Simulation summary

| Formula | Symmetry | Case | Functional | Remark | Formation energy from the elements [eV/atom] |
|---|---|---|---|---|---|
| VGaO$_2$ | R-3m, rhombohedral | - | HSE06 | doubtful: it includes the strain energy of another functional's geometry | -1.69 |
| Mg$_{1.25}$Ni$_{0.75}$GeO$_4$ | Fd-3m, cubic | random alloy | r²SCAN+U | - | -2.26 |
| ZrWMn4 | F-43m | - | MS2 | - | 0.04 |
| Na$_4$MnIn$_3$Se$_8$ | R-3m, rhombohedral | - | r2SCAN | - | -1.00 |
| Ca$_2$GeAs$_2$ | Cmc2$_1$, orthorhombic | - | r2SCAN | - | -0.94 |
| Hf$_3$Si$_2$ | P4/mbm, tetragonal | - | PBEsol | - | -0.86 |
| Ti$_2$FeIr$_9$ | P4/mmm, tetragonal | - | r2SCAN | - | -0.55 |
| ScGeNO2 | Imma | - | MACE-MPA-0 (machine-learned potential) | - | -1.77 |
| Y$_5$Sc$_4$In$_4$ | I4/m, tetragonal | - | r²SCAN+D3(BJ) | - | -0.45 |
| Sr$_2$Zn$_5$In | Cmcm, orthorhombic | - | r2SCAN | - | -0.28 |
| Rb$_6$AgF$_8$ | P-1, triclinic | - | r2SCAN | - | -2.56 |
| Li2PaPd5 intermetallic | I4/mmm, #139 | - | r2SCAN | - | -0.63 |